First-principles data

r2SCAN gives AuHf4N3 (space group P63/mmc) a N(E_F) with SOC of 0.29 per eV per atom.
r2SCAN predicts that YbPdO3 (space group Cmcm) has a N(E_F) with SOC of 0.74 per eV per atom.
r2SCAN gives Ca2Ir2Ge2B (space group C2/m) a N(E_F) with SOC of 0.23 per eV per atom.
r²SCAN+rVV10 predicts that Fr6I2Cl3 (space group C2/m) has a N(E_F) with SOC of 0.14 per eV per atom.